With PBEsol, we obtain for alpha-titanium(II) oxide a calculated band gap of 0.00 eV.

With HSE06, we obtain for Mg2STe (R3m) (+4.5% biaxial strain in the (0001) plane, other dimensions held) a calculated band gap of 2.32 eV.

With HSE06, we obtain for MgRaF4 (Cmcm) a calculated band gap of 8.96 eV.

With HSE06, we obtain for C16H14Cl2N2 (P-1) a calculated band gap of 4.10 eV.

Calculations on Mo2RuNiSi2 (Ima2) with PBEsol yield a calculated band gap of 0.00 eV.

With DD-r2SCANH, we obtain for C6H2F2N2O (P212121) a calculated band gap of 5.00 eV.

Calculations on BaSbAsBi (Cm) with HSE06 yield a calculated band gap of 0.36 eV.

Calculations on NbAgNa2S4 (I-42m) with HSE06 yield a calculated band gap of 2.25 eV.

Calculations on Al2InN3 (Cmc21) with GW (G0W0@r2SCAN) yield a calculated band gap of 3.91 eV.

With WC, we obtain for zinc-blende beryllium monosulfide (F-43m) (ε_biax = +0.75% in the (110) plane) a calculated band gap of 2.93 eV. Experiment gives unstrained BeS (F-43m) a band gap of 5.5 eV.

Calculations on LiW3O8 (P-1) with HSE06 yield a calculated band gap of 0.70 eV.

Calculations on Ge3As2P (C2/m) with HSE06 yield a calculated band gap of 1.16 eV.

Calculations on NiCoZrHf (Amm2) (ε_biax = -1% in the (001) plane) with r2SCAN yield a calculated band gap of 0.00 eV.

With GW (G0W0@r2SCAN), we obtain for MgPbSe2 (Amm2) (keeping the PbCdSe2 lattice) a calculated band gap of 1.35 eV.

Calculations on CsIBr4 (C2/c) with HSE06 yield a calculated band gap of 2.88 eV.

With HSE06, we obtain for ordered Cs0.5K1.5AuH3 (P-3m1) a calculated band gap of 2.27 eV.